Pt3Te26 (C2/m, monoclinic), wavelength: 633, thickness: 10 by r2SCAN, from the optical spectrum -> Drude plasma energy ħω_p 3.82 eV
La8Ge5Te (I-4, tetragonal) by r2SCAN, from the optical spectrum -> Drude plasma energy ħω_p 1.55 eV
CaCuAl4 (Cmcm, orthorhombic) by r2SCAN+rVV10, from the optical spectrum -> Drude plasma energy ħω_p 4.83 eV
TiGaGe (Cmcm) by r2SCAN+rVV10, from the optical spectrum -> Drude plasma energy ħω_p 4.57 eV
TaW3 (Immm, orthorhombic) by r2SCAN+rVV10, from the optical spectrum -> Drude plasma energy ħω_p 6.67 eV
HfRhSn (P-62c, hexagonal) by r2SCAN, from the optical spectrum -> Drude plasma energy ħω_p 1.89 eV
LiCaO (P4/nmm, tetragonal) by r2SCAN, from the optical spectrum -> Drude plasma energy ħω_p 3.32 eV